DFT results

We ran r²SCAN on PtPdHf (space group I4mm, No. 107) and found that its DOS at E_F is 0.53 per eV per atom. When NiMg6O8 (space group Fm-3m, No. 225) is calculated with r2SCAN+U, the formation energy from the elements is -2.63 eV/atom. When Ag4ScLa3 (space group P4/mmm, No. 123) is calculated with r²SCAN, the distance between the nearest scandium and silver atoms is 2.98 Å and the distance between the nearest lanthanum and silver atoms is 3.27 Å. When TiCr2Tl2Se6 (space group C2/m, No. 12) is calculated with r2SCAN+SOC, the magnetic anisotropy constant K is 0.048 MJ/m³, the magneto-crystalline anisotropy energy E_MCA is 0.041 meV per magnetic atom and the magnetic polarization J (spin only) is 0.26 T.